Calculated properties

r²SCAN predicts that Cu3PtY2 (Pmm2) has a compression modulus of 98 GPa.